Calculated properties

[rSCAN] Heusler NbCo2Al (space group #225): total spin moment = 2.0 μB/formula unit
[DFT (PBEsol)] hexagonal Zr4AlN2 (space group #194) (remark: the magnetic order is undecided): total spin moment = 0.48 μB/formula unit
[r2SCAN meta-GGA] MgNi2Ge2 (space group I4/mmm): total spin moment = 0.00 μB/formula unit
[AM05] MnRhNiIn (space group Pmmm) (remark: another spin order may be lower): total spin moment = 4.55 μB/formula unit
[r²SCAN+rVV10] orthorhombic Tl3SCl (space group #62): total spin moment = 0.00 μB/formula unit
[vdW-DF2] monoclinic TlOH·H2O (space group #7): total spin moment = 0.00 μB/formula unit
[r2SCAN meta-GGA] hexagonal Mg3ScN3 (space group #194): total spin moment = 0.00 μB/formula unit
[DFT (PBEsol)] monoclinic Nb5Fe (space group #12): total spin moment = 0.14 μB/formula unit
[LAK] orthorhombic Mn2FePd3 (space group #65) (remark: another spin order may be lower): total spin moment = 12.07 μB/formula unit
[DFT (PBE)] hexagonal RuBC (space group #187) (remark: another spin order may be lower): total spin moment = 0.95 μB/formula unit
[r2SCAN meta-GGA] hexagonal Mn2Ta9S6 (space group #189): total spin moment = 0.00 μB/formula unit
[r²SCAN+rVV10] rhombohedral WAsTe (space group #166): total spin moment = 0.00 μB/formula unit
[r2SCAN meta-GGA] trigonal KZr5N6 (space group #164): total spin moment = 0.00 μB/formula unit
[DFT (PBEsol)] monoclinic FeCoSi2 (space group #4): total spin moment = 0.99 μB/formula unit
[HSE06 hybrid DFT] monoclinic AgGeSiP3 (space group #8): total spin moment = 0.00 μB/formula unit
[r²SCAN+rVV10] NaCl-type manganese monotelluride: total spin moment = 0.00 μB/formula unit
[DFT (PBE)] tetragonal SrCrO2 (space group #123): total spin moment = 0.00 μB/formula unit
[r2SCAN meta-GGA] NdTe (space group Fm-3m) (remark: other calculations of this phase find no net moment): total spin moment = 3.68 μB/formula unit
[r²SCAN+U+rVV10] orthorhombic molybdenum(III) chloride (MoCl3) (space group #52): total spin moment = 0.00 μB/formula unit
[r²SCAN+U] monoclinic PuP4O12 (space group #12): total spin moment = 4.00 μB/formula unit
[optB86b-vdW] trigonal InSn2Te3 (space group #164): total spin moment = 0.00 μB/formula unit
[r²SCAN+rVV10] LuHfTe (space group I4/mmm): total spin moment = 0.00 μB/formula unit
[HSE06+D3] monoclinic CdGa2Se2S2 (space group #4): total spin moment = 0.00 μB/formula unit
[r²SCAN+U] tetragonal SrSmMnO4 (space group #107) (remark: 4f moments left out; the magnetic order is undecided): total spin moment = 4.00 μB/formula unit
[r2SCAN meta-GGA] rhombohedral RbIr(PO4)2 (space group #148): total spin moment = 2.00 μB/formula unit
[r²SCANh] triclinic Ag16Zn8ZrSi7O32 (space group #1): total spin moment = 0.00 μB/formula unit
[DFT (PBEsol)] cubic double perovskite barium magnesium rhenium oxide: total spin moment = 0.58 μB/formula unit
[DFT (PBEsol)] trigonal SbVS4 (space group #156) (remark: another spin order may be lower): total spin moment = 1.07 μB/formula unit
[r2SCAN meta-GGA] rhombohedral Li2GeIrO6 (space group #146) (remark: the magnetic order is undecided): total spin moment = 0.00 μB/formula unit
[r2SCAN meta-GGA] Mg2PtAl (space group P63/mmc): total spin moment = 0.00 μB/formula unit
[r2SCAN meta-GGA] GdMg8Ru (space group P4/mmm) (remark: the magnetic order is undecided): total spin moment = 0.00 μB/formula unit
[r2SCAN meta-GGA] Ti3CrN4 (space group Pm-3m): total spin moment = 2.5 μB/formula unit